DFT results

[r2SCAN] Sn16Cu47Li (space group Cm): theoretical bandgap = 0.00 eV
[r2SCAN] SnZnHf4N2 (space group P-6m2): unscreened Drude plasma energy = 3.76 eV, minimum unscreened plasma energy over polarizations = 1.86 eV, energy of the lowest plasmon mode = 16.48 eV, localised surface plasmon Q factor (−ε1/ε2) for 633 nm light = 0.15, opaque-surface solar absorptance α_sol = 41 %, light transmittance τv of a 10 nm layer = 26 %
[r2SCAN] Ag3CuLa3 (space group Imm2): volume per atom = 26.2 A^3/atom
[r²SCAN+rVV10] CuBiO2 (space group P2_1/m), temperature: 300 K: κL = 5.4 W/m-K, isotopically pure κph = 5.4 W/m-K, lattice thermal conductivity at a grain size of 100 nm = 3.4 W/m-K, phonon thermal diffusivity = 2.4 mm²/s, isochoric volumetric heat capacity = 2.22 MJ/(m³ K), heat-capacity-weighted mean anharmonic linewidth relative to frequency (%) = 3.1
[r2SCAN] Li3B5O10H2 (space group P4_12_12): pressure coefficient of the band gap dE_g/dP = 54.2 meV/GPa, theoretical ∂Eg/∂(ln V) = -4.10 eV, theoretical volume deformation potential of the minimum direct band gap = -4.09 eV, bulk modulus of elasticity = 75.6 GPa
[r2SCAN] BaZn2Ga (space group R-3m): volume per atom = 24.6 A^3/atom
[r²SCAN+rVV10] SrSe (100) (Fm-3m)/HgCdTe2 (001) (P-4m2) [zincblende (100)] stack: work of separation = 0.49 J/m², d_min (film–substrate) = 2.94 Å, dipole-induced potential shift at the interface = -0.83 eV
[r2SCAN] Mo6DyS8 (space group R-3): Re(ε) at 633 nm = 22, ε″(633 nm) = 13
[r²SCAN with HSE06 band edges] double perovskite NbTmBa2O6, F substitutional on O, Δμ at the growth limit of lowest defect ΔHf (remark: further charges may be stable): E_f(q = +1, EF = E_VBM) = -3.09 eV
[r2SCAN] PtPd3Zr4 (space group Pm): bulk modulus B0 = 152 GPa
[PBEsol] ordered In0.5Ga0.5As0.5Sb0.5 (space group Pmm2), [100] axis strained uniaxially by -1.5%: E(ε) − E(0) = 1.450 meV/atom, tension-positive uniaxial stress = -0.982 GPa
[r²SCAN with HSE06 band edges] Co3YO6 (space group C2/m), Mg substitutional on Y, μi fixed by the host's decomposition phases (remark: further charges may be stable): E_f(q = -1, EF = E_VBM) = 2.71 eV